With r2SCAN, we obtain for WC-type WN a volume of the unit cell of 20.36 Å³ and a number of atoms in the cell of 2.

With vdW-DF2, we obtain for cubic KCoF3 a cell volume V of 71.75 Å³ and a number of formula units Z of 1.

Calculations on brownmillerite-type Sr2In2O5 with r2SCANh yield a unit-cell volume of 557.3 Å³ and a number of atoms in the cell of 36.

Calculations on Pb4Hg2Se2TeS3 (space group C2) with PBEsol yield a unit cell volume of 653.6 Å³ and a number of atoms in the cell of 24.

With HSE12, we obtain for Fr2RbBiF6 (space group Fm-3m) a volume of the conventional unit cell of 977.0 Å³, a number of formula units Z of 4 and a volume per atom of 24.43 Å³.

With vdW-DF3-opt2, we obtain for TlSe-type TlInSe2 a cell volume of 447.0 Å³ and a number of atoms in the cell of 16.

With PBEsol, we obtain for Zr8Pd (space group I4/mmm) a volume of the conventional unit cell of 376.9 Å³, a number of atoms in the cell of 18 and a volume per atom of 20.94 Å³.

With r2SCAN+rVV10, we obtain for RbB2F7 (space group C2) a unit cell volume (20 atoms) of 301.2 Å³ and a volume per atom of 15.06 Å³.

With PBE, we obtain for LaOsB (space group P4/nmm) a conventional cell volume (6 atoms) of 129.0 Å³.

With r2SCAN, we obtain for NiSn(BO3)2 (space group R-3) a volume of the conventional unit cell (hexagonal axes) of 282.9 Å³ and a number of atoms in the cell of 30.

Calculations on Ac2HPO2 (space group Cmcm) with r2SCAN+D4 yield a conventional cell volume (Z = 4) of 459.8 Å³.

With SevenNet-0 (machine-learned potential), we obtain for Pb4SSeTe2 (space group C2/m) a cell volume (16 atoms) of 511.3 Å³.

Calculations on TaNiSi (space group P-62m) with PBE yield a cell volume (Z = 3) of 122.7 Å³.

Calculations on Hf2Nb2MoC5 (space group R-3m) with r2SCAN+rVV10 yield a unit cell volume (hexagonal axes) of 343.6 Å³ and a number of formula units Z of 3.

With LDA, we obtain for LiAu2N (space group P4/mmm) a conventional cell volume of 67.02 Å³ and a number of atoms in the cell of 4.

With r2SCAN, we obtain for TaTiNb16 (space group C2/m) a cell volume V of 646.1 Å³ and a number of formula units Z of 2.

Calculations on Co4InNi (space group P-6m2) with LDA yield a volume of the unit cell (6 atoms) of 70.56 Å³.

Calculations on Hf3N4 (space group Fd-3m) with PET-OMat-S+D3(BJ) (machine-learned potential) yield a volume of the unit cell (Z = 8) of 731.3 Å³.

With HSE06, we obtain for GaAlO3 (space group Pmn2_1) a cell volume (Z = 2) of 142.7 Å³ and a volume per atom of 14.27 Å³.

Calculations on SnPt4SSe9 (space group P3m1) with GFN1-xTB (tight binding) yield a conventional cell volume (Z = 1) of 276.2 Å³.

Calculations on VCl2·2H2O (space group P21) with r2SCAN+rVV10 yield a cell volume V of 229.0 Å³, a number of formula units Z of 2 and a volume per atom of 12.72 Å³.

Calculations on GeSe2 (space group P-3m1) with PBE+D3(BJ) yield a unit-cell volume (3 atoms) of 66.39 Å³.

With PBEsol, we obtain for NaCdSb (space group Pnma) a unit-cell volume (Z = 4) of 315.9 Å³.

Calculations on Sr2PdAu3Ga4 (space group P-4m2) with r2SCAN yield a volume of the unit cell (Z = 1) of 210.4 Å³.